BaAl₃Si (barium aluminum silicide) (I4mm) by r2SCAN -> convex hull distance ΔE_hull 48 meV atom⁻¹, crystal binding energy relative to isolated atoms 3.77 eV per atom, total density of states (TDOS) at E_F 0.31 per eV per atom, bare Sommerfeld coefficient 3.70 mJ/(mol K²), volumetric mass density 3.64 g/cm3
InSbSeS₂ (R3m) by r2SCAN+rVV10, harmonic -> edge wavenumber ratio ν_high/ν_low for the first gap in the r2SCAN lattice vibration spectrum (1 in the absence of a gap) 1, E_ZPE (r2SCAN) 28.2 meV atom⁻¹, vib. entropy (298 K, r2SCAN) 187.0 J/(mol K)
Ta₂PdSe₄S₂ (C2/m) by r2SCAN+rVV10 -> convex hull distance ΔE_hull 6 meV atom⁻¹, crystal binding energy relative to isolated atoms 5.08 eV per atom, total density of states (TDOS) at E_F 0.16 per eV per atom, bare Sommerfeld coefficient 3.33 mJ/(mol K²), volumetric mass density 7.37 g/cm3, E_form (SOC) -0.847 eV per atom
SrAl3 (P63/mmc) by r2SCAN -> convex hull distance ΔE_hull 86 meV atom⁻¹, crystal binding energy relative to isolated atoms 3.33 eV per atom, total density of states (TDOS) at E_F 0.63 per eV per atom, bare Sommerfeld coefficient 5.96 mJ/(mol K²), volumetric mass density 2.88 g/cm3
VWO4 (P-1) by r2SCAN+U -> constant-volume heat capacity at 50 K 11.4 J/(mol K), constant-volume heat capacity at 100 K 37.8 J/(mol K), constant-volume heat capacity at 200 K 85.2 J/(mol K), constant-volume heat capacity at 298 K 111.0 J/(mol K), constant-volume heat capacity at 600 K 137.4 J/(mol K), constant-volume heat capacity at 1000 K 145.2 J/(mol K)
Ba-Pd-Ag compound Ba₂Pd₂Ag₁₅ (R3̄m) by r2SCAN -> convex hull distance ΔE_hull 44 meV atom⁻¹, crystal binding energy relative to isolated atoms 3.04 eV per atom, total density of states (TDOS) at E_F 0.31 per eV per atom, bare Sommerfeld coefficient 14.1 mJ/(mol K²), volumetric mass density 9.10 g/cm3
CaAgSb (calcium silver antimonide) (P6₃mc) by PET-OMAD-S (machine-learned potential) -> min. optical phonon freq. at Γ (imag. as negative) 71.10 cm^-1, average linear thermal expansion coefficient at 300 K 19.63 ppm/K, linear thermal expansion coefficient perpendicular to the c axis at 300 K 11.68 ppm/K, linear thermal expansivity along c at 300 K 35.51 ppm/K, macroscopic Grüneisen parameter at 300 K 1.926, heat capacity C_p at 300 K 74.91 J/(mol K)
Y-Cu-In compound YCu₂In (P6₃/mmc) by r2SCAN -> convex hull distance ΔE_hull 40 meV atom⁻¹, crystal binding energy relative to isolated atoms 3.94 eV per atom, total density of states (TDOS) at E_F 0.58 per eV per atom, bare Sommerfeld coefficient 5.48 mJ/(mol K²), volumetric mass density 7.40 g/cm3
Cr₂GaC MAX phase (P6₃/mmc) by PBEsol+DMFT -> electronic specific heat coefficient C_el/T 10.816 mJ/(mol K²) [measured: Sommerfeld coefficient 20.248 mJ/(mol K²) (Cr2AlC type, specific heat)]
Cr5Co (Cmmm), (100) surface, 4.0 Å film by PBEsol+DMFT -> electronic specific heat coefficient C_el/T 57.270 mJ/(mol K²)
amorphous Si₀.₇₁H₀.₂₄B₀.₀₅ (density 1.995 g/cm³) by r2SCAN+rVV10 (remark: a learned potential made the glass; the alloy has partly unmixed) -> vibrational contribution to the entropy at 300 K 2.04 k_B per atom, E_ZPE 97.5 meV atom⁻¹
Sr3Ca2Pd2 (C2/m) by r2SCAN -> convex hull distance ΔE_hull 29 meV atom⁻¹, crystal binding energy relative to isolated atoms 2.95 eV per atom, total density of states (TDOS) at E_F 0.43 per eV per atom, bare Sommerfeld coefficient 7.14 mJ/(mol K²), volumetric mass density 3.83 g/cm3
Cr-Ni-Pd compound Cr₂Ni₉Pd (P4/mmm) by r2SCAN -> convex hull distance ΔE_hull 65 meV atom⁻¹, crystal binding energy relative to isolated atoms 4.37 eV per atom, total density of states (TDOS) at E_F 1.01 per eV per atom, bare Sommerfeld coefficient 28.6 mJ/(mol K²), volumetric mass density 9.03 g/cm3
BaEuMgTe3 (Cmcm) by r2SCAN+rVV10 -> convex hull distance ΔE_hull 37 meV atom⁻¹, crystal binding energy relative to isolated atoms 4.00 eV per atom, total density of states (TDOS) at E_F 0.05 per eV per atom, bare Sommerfeld coefficient 0.72 mJ/(mol K²), volumetric mass density 5.45 g/cm3, E_form (SOC) -1.663 eV per atom
ε-TiO by r2SCAN, quasi-harmonic to first order, at constant pressure, with the electrons' part, if any -> heat capacity at constant pressure at 300 K (r2SCAN) 37.4 J/(mol K) [measured: TiO (phase not stated): heat capacity 39.96 J/(mol K) (298 K)]
Er-Tl compound ErTl (Pm3̄m) by r2SCAN (remark: 4f levels left out) -> convex hull distance ΔE_hull 21 meV atom⁻¹, total density of states (TDOS) at E_F 0.72 per eV per atom, bare Sommerfeld coefficient 3.38 mJ/(mol K²), volumetric mass density 11.81 g/cm3, E_form (SOC) -0.457 eV per atom
V2MnRu5 (I4/mmm) by r2SCAN -> convex hull distance ΔE_hull 158 meV atom⁻¹, crystal binding energy relative to isolated atoms 5.60 eV per atom, total density of states (TDOS) at E_F 1.16 per eV per atom, bare Sommerfeld coefficient 21.76 mJ/(mol K²), volumetric mass density 10.23 g/cm3
Ca₂LaScS₄ (calcium lanthanum scandium sulfide) (P2/m) by r2SCAN -> convex hull distance ΔE_hull 98 meV atom⁻¹, crystal binding energy relative to isolated atoms 5.26 eV per atom, total density of states (TDOS) at E_F 0.43 per eV per atom, bare Sommerfeld coefficient 8.08 mJ/(mol K²), volumetric mass density 3.65 g/cm3
Ba-La-Pt compound Ba₅LaPt₄ (C2/m) by r2SCAN -> convex hull distance ΔE_hull 37 meV atom⁻¹, crystal binding energy relative to isolated atoms 4.51 eV per atom, total density of states (TDOS) at E_F 0.51 per eV per atom, bare Sommerfeld coefficient 12.0 mJ/(mol K²), volumetric mass density 7.03 g/cm3, E_form (SOC) -0.769 eV per atom
TiNi2Cu2 (Immm) by r2SCAN -> convex hull distance ΔE_hull 82 meV atom⁻¹, crystal binding energy relative to isolated atoms 4.55 eV per atom, total density of states (TDOS) at E_F 0.58 per eV per atom, bare Sommerfeld coefficient 6.80 mJ/(mol K²), volumetric mass density 8.14 g/cm3
Ca₃Ga₄Ge₆ (calcium gallium germanide) (C2/m) by r2SCAN -> convex hull distance ΔE_hull 1 meV atom⁻¹, crystal binding energy relative to isolated atoms 3.60 eV per atom, total density of states (TDOS) at E_F 0.08 per eV per atom, bare Sommerfeld coefficient 2.5 mJ/(mol K²), volumetric mass density 5.01 g/cm3
Sc₈ZrN₆ (scandium zirconium nitride) (R3̄) by r2SCAN -> convex hull distance ΔE_hull 30 meV atom⁻¹, crystal binding energy relative to isolated atoms 6.18 eV per atom, total density of states (TDOS) at E_F 0.33 per eV per atom, bare Sommerfeld coefficient 11.6 mJ/(mol K²), volumetric mass density 4.16 g/cm3
Pd₅Al with 6/20 of the Pd sublattice occupied by Fe and 1/4 of the Al sublattice by Sn by r2SCAN (remark: it fails the test of stability) -> relative formation volume -2.49 %, ΔH_f -0.342 eV/atom, E_hull (compound itself excluded from the hull) 0.11 eV/atom
MgBeSe₂ (magnesium beryllium selenide) (Cm) by r2SCAN -> constant-volume heat capacity at 50 K 21.6 J/(mol K), constant-volume heat capacity at 100 K 46.8 J/(mol K), constant-volume heat capacity at 200 K 75.2 J/(mol K), constant-volume heat capacity at 298 K 86.4 J/(mol K), constant-volume heat capacity at 600 K 96.0 J/(mol K), constant-volume heat capacity at 1000 K 98.4 J/(mol K)